In1 Ir2 Sc1 (P4/mmm) by r2SCAN → energy below which phonons contribute half of the electrical resistivity at 77 K 12 meV
HfAu3 (Pmmn) by PBEsol + SOC → energy below which phonons contribute half of the electrical resistivity at 77 K 8.8 meV
Sr3Ir4Ga4 (I-43m) by r2SCAN → energy below which phonons contribute half of the electrical resistivity at 77 K 11 meV
Cu1 In1 Sn1 (F-43m) by r2SCAN → energy below which phonons contribute half of the electrical resistivity at 77 K 11 meV
Te4 Zr1 (P4/mcc) by r2SCAN → energy below which phonons contribute half of the electrical resistivity at 77 K 8.7 meV
Ni3 Pd1 Si4 (P21/m) by r2SCAN → energy below which phonons contribute half of the electrical resistivity at 77 K 16 meV
Ga1 Pd1 Tb1 (Pnma) by r2SCAN → energy below which phonons contribute half of the electrical resistivity at 77 K 8.9 meV
Au2 Ba1 Mg2 (I4/mmm) by r2SCAN → energy below which phonons contribute half of the electrical resistivity at 77 K 7.3 meV
PdAsSe (P213) by r2SCAN → energy below which phonons contribute half of the electrical resistivity at 77 K 14 meV
Pr1 Sn2 (Cmmm) by r2SCAN → energy below which phonons contribute half of the electrical resistivity at 77 K 8.8 meV
Ca2Ir2Cu (Immm) by r2SCAN → energy below which phonons contribute half of the electrical resistivity at 77 K 12 meV
ZrNiBC (P4/nmm) by r2SCAN → energy below which phonons contribute half of the electrical resistivity at 77 K 21 meV
Ba1 Cu1 Rh1 Zn1 (R3m) by r2SCAN → energy below which phonons contribute half of the electrical resistivity at 77 K 8.8 meV
Ga6 La1 Pd1 (P4/mmm) by r2SCAN → energy below which phonons contribute half of the electrical resistivity at 77 K 9.7 meV
L12 Zr3Al by r2SCAN → energy below which phonons contribute half of the electrical resistivity at 77 K 16 meV